Compound, Symmetry, Theory, Remark, Result
Sr2FeRhO6, I4/m, DFT-r2SCAN, the magnetic order is undecided, net magnetic moment per f.u. 6.83 μB
Mg2MnAl3S8, "R-3m, No. 166", DFT-r2SCAN, -, net magnetic moment 4.00 μB per formula unit
Hf2VO5, Cmcm, DFT-PBE, -, net magnetic moment 0.00 μB/formula unit
MgMnF5, "P-1, No. 2", r²SCAN+U, -, magnetic moment per formula unit 0.00 μB
Na2Ca3Sb4, "P2_1/c, No. 14", r²SCAN+rVV10, -, net magnetic moment 0.00 μB/formula unit
V2RuIr5, "Amm2, No. 38", DFT-r2SCAN, -, total magnetic moment 0.00 μB per formula unit
Cu2FeInF7, "Imma, No. 74", PBE+U, -, magnetic moment per formula unit 0.00 μB
CrSi2, "I4/mmm, No. 139", DFT-r2SCAN, -, total magnetic moment per formula unit 0.00 μB